Computed values

Crystal, Symmetry, Method, Result
Ca₂SBr₂, R3̄m, r²SCAN+rVV10, Ca–Br nearest-neighbor distance 2.87 angstrom; Ca–S nearest-neighbor distance 2.87 angstrom
Sr₃LaMn₄O₁₀, Pm, r²SCAN+U, Mn–O nearest-neighbor distance 1.88 angstrom; La–O nearest-neighbor distance 2.48 angstrom; Sr–O nearest-neighbor distance 2.56 angstrom
TbNi4P2, P42/mnm, r2SCAN, Ni–P nearest-neighbor distance 2.29 angstrom; Tb–P nearest-neighbor distance 2.79 angstrom
Tl₂DyHoSe₄, P2/m, r²SCAN+rVV10, Ho–Se nearest-neighbor distance 2.85 angstrom; Dy–Se nearest-neighbor distance 2.86 angstrom; Tl–Se nearest-neighbor distance 3.28 angstrom